Computed values

AlTiZr (Cmcm) | r²SCAN | plasma energy ħω_p: 2.38 eV | Fermi velocity vF (rms): 2.67 ×10⁵ m/s | bulk resistivity × electron mean free path: 25.4 ×10⁻¹⁶ Ω m² | lowest plasma frequency ωp: 2.03 eV | Drude plasma energy (maximum over directions): 2.83 eV | figure of merit ρλ along the optimal transport axis: 20.5 ×10⁻¹⁶ Ω m²
La2RhAg2 (C2/m) | r²SCAN | plasma energy ħω_p: 2.80 eV | Fermi velocity vF (rms): 3.66 ×10⁵ m/s | bulk resistivity × electron mean free path: 24.5 ×10⁻¹⁶ Ω m² | lowest plasma frequency ωp: 2.33 eV | Drude plasma energy (maximum over directions): 3.13 eV | figure of merit ρλ along the optimal transport axis: 19.4 ×10⁻¹⁶ Ω m²
Al7Ni16Sc6 (Fm-3m) | r²SCAN | plasma energy ħω_p: 3.14 eV | Fermi velocity vF (rms): 2.62 ×10⁵ m/s | bulk resistivity × electron mean free path: 14.3 ×10⁻¹⁶ Ω m²
AlC2Hf4O (P-6m2) | r²SCAN | plasma energy ħω_p: 2.99 eV | Fermi velocity vF (rms): 4.13 ×10⁵ m/s | bulk resistivity × electron mean free path: 24.3 ×10⁻¹⁶ Ω m² | lowest plasma frequency ωp: 2.09 eV | Drude plasma energy (maximum over directions): 3.35 eV | figure of merit ρλ along the optimal transport axis: 19.6 ×10⁻¹⁶ Ω m²
AuGaInZr (Pmmm) | r²SCAN | plasma energy ħω_p: 4.78 eV | Fermi velocity vF (rms): 7.25 ×10⁵ m/s | bulk resistivity × electron mean free path: 16.6 ×10⁻¹⁶ Ω m² | lowest plasma frequency ωp: 3.87 eV | Drude plasma energy (maximum over directions): 5.22 eV | figure of merit ρλ along the optimal transport axis: 13.3 ×10⁻¹⁶ Ω m²
In5Pd2Y4 (P2/m) | r²SCAN | plasma energy ħω_p: 3.79 eV | Fermi velocity vF (rms): 4.91 ×10⁵ m/s | bulk resistivity × electron mean free path: 18.6 ×10⁻¹⁶ Ω m² | lowest plasma frequency ωp: 2.95 eV | Drude plasma energy (maximum over directions): 4.88 eV | figure of merit ρλ along the optimal transport axis: 11.6 ×10⁻¹⁶ Ω m²
Bi2La6SeTe3 (C2/m) | r2SCAN+rVV10 | plasma energy ħω_p: 2.51 eV | Fermi velocity vF (rms): 4.39 ×10⁵ m/s | bulk resistivity × electron mean free path: 36.3 ×10⁻¹⁶ Ω m² | lowest plasma frequency ωp: 2.28 eV | Drude plasma energy (maximum over directions): 2.76 eV | figure of merit ρλ along the optimal transport axis: 30.5 ×10⁻¹⁶ Ω m²
AgAl4Mg (C2/m) | r²SCAN | plasma energy ħω_p: 8.58 eV | Fermi velocity vF (rms): 12.2 ×10⁵ m/s | bulk resistivity × electron mean free path: 8.50 ×10⁻¹⁶ Ω m² | lowest plasma frequency ωp: 7.93 eV | Drude plasma energy (maximum over directions): 9.21 eV | figure of merit ρλ along the optimal transport axis: 7.45 ×10⁻¹⁶ Ω m²
Ge2RhZr2 (P4/mbm) | r²SCAN | plasma energy ħω_p: 1.99 eV | Fermi velocity vF (rms): 2.32 ×10⁵ m/s | bulk resistivity × electron mean free path: 33.2 ×10⁻¹⁶ Ω m² | lowest plasma frequency ωp: 1.26 eV | Drude plasma energy (maximum over directions): 2.95 eV | figure of merit ρλ along the optimal transport axis: 15.4 ×10⁻¹⁶ Ω m²
Sc7Au3N2 (Cmmm) | r²SCAN | plasma energy ħω_p: 2.35 eV | Fermi velocity vF (rms): 2.03 ×10⁵ m/s | bulk resistivity × electron mean free path: 21.9 ×10⁻¹⁶ Ω m² | lowest plasma frequency ωp: 1.52 eV | Drude plasma energy (maximum over directions): 3.00 eV | figure of merit ρλ along the optimal transport axis: 14.3 ×10⁻¹⁶ Ω m²
Pd4Sc3Sn (P4/mmm) | r²SCAN | plasma energy ħω_p: 4.48 eV | Fermi velocity vF (rms): 4.96 ×10⁵ m/s | bulk resistivity × electron mean free path: 12.6 ×10⁻¹⁶ Ω m² | lowest plasma frequency ωp: 3.92 eV | Drude plasma energy (maximum over directions): 5.44 eV | figure of merit ρλ along the optimal transport axis: 8.65 ×10⁻¹⁶ Ω m²
CeCu2Sn2 (P4/nmm) | r²SCAN | plasma energy ħω_p: 3.80 eV | Fermi velocity vF (rms): 5.15 ×10⁵ m/s | bulk resistivity × electron mean free path: 18.8 ×10⁻¹⁶ Ω m² | lowest plasma frequency ωp: 3.40 eV | Drude plasma energy (maximum over directions): 3.99 eV | figure of merit ρλ along the optimal transport axis: 17.4 ×10⁻¹⁶ Ω m²
Co3ScZn9 (C2/m) | r²SCAN | plasma energy ħω_p: 3.51 eV | Fermi velocity vF (rms): 3.89 ×10⁵ m/s | bulk resistivity × electron mean free path: 17.5 ×10⁻¹⁶ Ω m² | lowest plasma frequency ωp: 2.99 eV | Drude plasma energy (maximum over directions): 3.79 eV | figure of merit ρλ along the optimal transport axis: 14.6 ×10⁻¹⁶ Ω m²
Al5HfPt (P4/mmm) | r²SCAN | plasma energy ħω_p: 5.01 eV | Fermi velocity vF (rms): 7.32 ×10⁵ m/s | bulk resistivity × electron mean free path: 15.6 ×10⁻¹⁶ Ω m² | lowest plasma frequency ωp: 3.75 eV | Drude plasma energy (maximum over directions): 5.53 eV | figure of merit ρλ along the optimal transport axis: 13.1 ×10⁻¹⁶ Ω m²
AlNi5Pt6 (C2/m) | r²SCAN | plasma energy ħω_p: 5.27 eV | Fermi velocity vF (rms): 4.45 ×10⁵ m/s | bulk resistivity × electron mean free path: 10.0 ×10⁻¹⁶ Ω m² | lowest plasma frequency ωp: 4.86 eV | Drude plasma energy (maximum over directions): 5.50 eV | figure of merit ρλ along the optimal transport axis: 9.36 ×10⁻¹⁶ Ω m²
HfN5Sc4 (Immm) | r²SCAN | plasma energy ħω_p: 4.42 eV | Fermi velocity vF (rms): 7.93 ×10⁵ m/s | bulk resistivity × electron mean free path: 20.7 ×10⁻¹⁶ Ω m² | lowest plasma frequency ωp: 4.02 eV | Drude plasma energy (maximum over directions): 4.72 eV | figure of merit ρλ along the optimal transport axis: 18.0 ×10⁻¹⁶ Ω m²
Zr2CP (P63/mmc) | r²SCAN | plasma energy ħω_p: 4.25 eV | Fermi velocity vF (rms): 5.08 ×10⁵ m/s | bulk resistivity × electron mean free path: 14.2 ×10⁻¹⁶ Ω m² | lowest plasma frequency ωp: 2.07 eV | Drude plasma energy (maximum over directions): 4.99 eV | figure of merit ρλ along the optimal transport axis: 10.2 ×10⁻¹⁶ Ω m²
Ba2GaZn3 (Cm) | r²SCAN | plasma energy ħω_p: 2.42 eV | Fermi velocity vF (rms): 3.86 ×10⁵ m/s | bulk resistivity × electron mean free path: 35.2 ×10⁻¹⁶ Ω m² | lowest plasma frequency ωp: 1.81 eV | Drude plasma energy (maximum over directions): 3.06 eV | figure of merit ρλ along the optimal transport axis: 23.9 ×10⁻¹⁶ Ω m²
filled skutterudite As12Ru4Sr | r²SCAN | plasma energy ħω_p: 1.55 eV | Fermi velocity vF (rms): 2.87 ×10⁵ m/s | bulk resistivity × electron mean free path: 65.8 ×10⁻¹⁶ Ω m²
Co3Fe2Pt2 (C2/m) | r²SCAN | plasma energy ħω_p: 5.16 eV | Fermi velocity vF (rms): 5.01 ×10⁵ m/s | bulk resistivity × electron mean free path: 11.9 ×10⁻¹⁶ Ω m² | lowest plasma frequency ωp: 4.92 eV | Drude plasma energy (maximum over directions): 5.61 eV | figure of merit ρλ along the optimal transport axis: 10.3 ×10⁻¹⁶ Ω m²
AgIn3Sr6 (P21/m) | r²SCAN | plasma energy ħω_p: 1.46 eV | Fermi velocity vF (rms): 3.03 ×10⁵ m/s | bulk resistivity × electron mean free path: 75.0 ×10⁻¹⁶ Ω m² | lowest plasma frequency ωp: 1.02 eV | Drude plasma energy (maximum over directions): 1.95 eV | figure of merit ρλ along the optimal transport axis: 46.0 ×10⁻¹⁶ Ω m²
In4Pd3PtSr2 (P-4m2) | r²SCAN | plasma energy ħω_p: 4.64 eV | Fermi velocity vF (rms): 6.39 ×10⁵ m/s | bulk resistivity × electron mean free path: 15.4 ×10⁻¹⁶ Ω m² | lowest plasma frequency ωp: 3.30 eV | Drude plasma energy (maximum over directions): 5.18 eV | figure of merit ρλ along the optimal transport axis: 12.1 ×10⁻¹⁶ Ω m²
AgS4 (C2/m) | r2SCAN+rVV10 | plasma energy ħω_p: 2.45 eV | Fermi velocity vF (rms): 5.37 ×10⁵ m/s | bulk resistivity × electron mean free path: 44.8 ×10⁻¹⁶ Ω m² | lowest plasma frequency ωp: 0.59 eV | Drude plasma energy (maximum over directions): 3.73 eV | figure of merit ρλ along the optimal transport axis: 19.1 ×10⁻¹⁶ Ω m²
Cu2O7Sr3 (I4/mmm) | r²SCAN | plasma energy ħω_p: 3.49 eV | Fermi velocity vF (rms): 3.85 ×10⁵ m/s | bulk resistivity × electron mean free path: 19.5 ×10⁻¹⁶ Ω m² | lowest plasma frequency ωp: 0.94 eV | Drude plasma energy (maximum over directions): 4.22 eV | figure of merit ρλ along the optimal transport axis: 13.6 ×10⁻¹⁶ Ω m²
PdSe3Te4Y8 (R-3m) | r2SCAN+rVV10 | plasma energy ħω_p: 2.27 eV | Fermi velocity vF (rms): 3.72 ×10⁵ m/s | bulk resistivity × electron mean free path: 39.6 ×10⁻¹⁶ Ω m² | lowest plasma frequency ωp: 2.23 eV | Drude plasma energy (maximum over directions): 2.36 eV | figure of merit ρλ along the optimal transport axis: 35.8 ×10⁻¹⁶ Ω m²
Rh5PdGa6 (Immm) | r²SCAN | plasma energy ħω_p: 4.76 eV | Fermi velocity vF (rms): 4.99 ×10⁵ m/s | bulk resistivity × electron mean free path: 13.6 ×10⁻¹⁶ Ω m² | lowest plasma frequency ωp: 4.53 eV | Drude plasma energy (maximum over directions): 5.06 eV | figure of merit ρλ along the optimal transport axis: 10.6 ×10⁻¹⁶ Ω m²
Ag2RhY8 (C2/m) | r²SCAN | plasma energy ħω_p: 1.82 eV | Fermi velocity vF (rms): 2.25 ×10⁵ m/s | bulk resistivity × electron mean free path: 35.5 ×10⁻¹⁶ Ω m² | lowest plasma frequency ωp: 1.64 eV | Drude plasma energy (maximum over directions): 1.96 eV | figure of merit ρλ along the optimal transport axis: 31.9 ×10⁻¹⁶ Ω m²
CoLaO6Ru (P312) | r2SCAN+U | plasma energy ħω_p: 1.23 eV | Fermi velocity vF (rms): 1.36 ×10⁵ m/s | bulk resistivity × electron mean free path: 46.2 ×10⁻¹⁶ Ω m² | lowest plasma frequency ωp: 1.21 eV | Drude plasma energy (maximum over directions): 1.26 eV | figure of merit ρλ along the optimal transport axis: 43.1 ×10⁻¹⁶ Ω m²
Mg5Sn2Sr (Immm) | r²SCAN | plasma energy ħω_p: 2.54 eV | Fermi velocity vF (rms): 4.71 ×10⁵ m/s | bulk resistivity × electron mean free path: 38.9 ×10⁻¹⁶ Ω m² | lowest plasma frequency ωp: 2.17 eV | Drude plasma energy (maximum over directions): 2.74 eV | figure of merit ρλ along the optimal transport axis: 34.4 ×10⁻¹⁶ Ω m²
CuHfIr2 (P4/mmm) | r²SCAN | plasma energy ħω_p: 4.49 eV | Fermi velocity vF (rms): 3.51 ×10⁵ m/s | bulk resistivity × electron mean free path: 10.7 ×10⁻¹⁶ Ω m² | lowest plasma frequency ωp: 3.30 eV | Drude plasma energy (maximum over directions): 4.99 eV | figure of merit ρλ along the optimal transport axis: 8.70 ×10⁻¹⁶ Ω m²
CoIr12Mn3 (P4/mmm) | r²SCAN | plasma energy ħω_p: 4.87 eV | Fermi velocity vF (rms): 3.71 ×10⁵ m/s | bulk resistivity × electron mean free path: 8.68 ×10⁻¹⁶ Ω m² | lowest plasma frequency ωp: 3.90 eV | Drude plasma energy (maximum over directions): 5.28 eV | figure of merit ρλ along the optimal transport axis: 7.49 ×10⁻¹⁶ Ω m²
AuIn4Pd5 (P4/mmm) | r²SCAN | plasma energy ħω_p: 6.66 eV | Fermi velocity vF (rms): 9.47 ×10⁵ m/s | bulk resistivity × electron mean free path: 10.8 ×10⁻¹⁶ Ω m² | lowest plasma frequency ωp: 5.61 eV | Drude plasma energy (maximum over directions): 7.12 eV | figure of merit ρλ along the optimal transport axis: 9.58 ×10⁻¹⁶ Ω m²